At the VASP (PBEsol with hybrid band edges) level, CuScO2, doped with 10^20.7 cm⁻³ Mg, grown at 1100 °C with anion share 0.7 and copper share 1 shows an acceptor level of 0.256 eV.

At the DFT code (r2SCAN) level, the 4H polytype of SiC containing 10^17 Mg dopant atoms/cm³ after growth at 2200 °C with anion share 0.3 shows an acceptor level of 0.268 eV and a supersaturation of 0.0791 eV.